Calculated properties

CoMnO4 (space group Pmc2_1, #26) / HSE06 / calculated smallest valence-to-conduction band separation at the same k-point: 2.60 eV
Rb2U2HfTe6 (space group C2/m, #12) / r2SCAN+rVV10 / μ_0M_s: 0.16 T / electron spin polarisation at εF: 100 %
ScCu2O4 (space group I4_1/a, #88), using the GdCu2O4 cell parameters / HISS / calculated VBM–CBM gap: 0.00 eV
wurtzite GaAs, As self-interstitial (As_i) / HSE06 / (+/0) donor level above the valence band: 0.50 eV / (+/0) donor level below the conduction band: 0.85 eV / (0/-) acceptor level above the valence band: 0.99 eV / (0/-) acceptor level below the conduction band: 0.35 eV
DyHoCF2 (space group P3m1, #156) / r2SCAN shifted to the HSE06 gap (remark: 4f levels left out) / calculated excess of the optical onset over the energy gap: 0.19 eV / energy at which direct absorption first reaches 10 per micrometre: 2.23 eV / direct absorption coefficient at 589 nm: 4.1 per μm / theoretical maximum power conversion efficiency of a 0.5 μm thick solar cell from direct absorption: 18.6 %
MoCr5Si2 (space group P-4m2, #115) / r2SCAN / average volume per atom: 12.2 Å³ per atom
AgZn3Ga12 (space group C2/m, #12) / r2SCAN / occupation n_4d per Ag atom: 9.7 / mean energy of the filled silver 4d states measured from the Fermi level: -5.44 eV / occupation n_3d per Zn atom: 9.9 / mean energy of the filled zinc 3d states measured from the Fermi level: -7.77 eV / occupation n_4s per Ga atom: 1.3 / mean energy of the filled gallium 4s states measured from the Fermi level: -5.77 eV
L12 MgAg3 (space group Pm-3m, #221) / r2SCAN / phonon cutoff frequency: 221 cm^-1 / mean phonon frequency: 126 cm^-1 / first-moment Debye temperature: 242 K / largest gap in the phonon spectrum: 48 cm^-1 / zero-point vibrational energy (ZPVE): 23.5 meV atom⁻¹ / gravimetric heat capacity at constant volume (298 K): 0.276 J/g·K